Computed values

wurtzite BP (space group P6$_{3}$mc, hexagonal) was studied in vdW-DF3-opt2, where its energy relative to zinc blende equals 12.89 meV/atom.